KAl2NbO6 in C2/c, (001) face, 8.5 Å film | HSE06 hybrid DFT | computed electronic band gap: 4.29 eV